compound & space group & theory & result \\
\hline
Au6 Ba3 Cd2 Mg3 Zn1 & #5 & GGA-PBEsol & volume of the unit cell (Z = 2) 728.9 Å³; volume per atom 24.30 Å³ \\
Ir1 Ni1 & #123 & PET-OMat-S (machine-learned potential) & volume of the unit cell (2 atoms) 25.44 Å³ \\
NaCaCdInBr6 & R3 & r2SCAN+SOC & volume of the unit cell (hexagonal axes, Z = 3) 961.8 Å³ \\
Ca1 O6 Pb1 Sn1 Ti1 & #82 & SevenNet-0 (machine-learned potential) & volume of the unit cell 254.5 Å³; number of formula units Z 2 \\
chalcostibite CuSbS2 & Pnma & r2SCAN+rVV10 & volume of the unit cell (Z = 4) 328.7 Å³ \\
Ce6Pd13Cd4 & Im-3m & r²SCAN & volume of the unit cell 948.5 Å³; number of formula units Z 2 \\
Bi1 Na1 Se2 & #160 & GGA-PBEsol & volume of the unit cell (hexagonal axes) 401.7 Å³; number of formula units Z 3 \\
In1 Li1 Pb1 Yb1 & #47 & r²SCAN & volume of the unit cell 98.84 Å³; number of formula units Z 1; volume per atom 24.71 Å³ \\
MgRh3B & Pm-3m & LAK & volume of the unit cell (Z = 1) 70.28 Å³ \\
Fe1 Ni1 Si1 & #62 & r2SCAN+rVV10 & volume of the unit cell (12 atoms) 135.4 Å³ \\
tungsten triselenide & #221 & GFN1-xTB (tight binding) & volume of the unit cell (Z = 1) 117.8 Å³ \\
Cd1 Cu2 In2 S2 Se3 & #8 & HISS & volume of the unit cell 478.1 Å³; number of formula units Z 2; volume per atom 23.91 Å³ \\
Al4 Au1 Rh1 Y2 & #38 & MS0 & volume of the unit cell 305.0 Å³; number of atoms in the cell 16 \\
Ca3 Pt8 Sb1 & #160 & r²SCAN & volume of the unit cell (hexagonal axes, Z = 3) 677.9 Å³; volume per atom 18.83 Å³ \\
Mn1 Ni1 O7 P2 & #5 & r2SCAN+U & volume of the unit cell 240.9 Å³; number of atoms in the cell 22 \\
ReMoSSe3 & P3m1 & PBE+D3(BJ) & volume of the unit cell 113.1 Å³; number of atoms in the cell 6 \\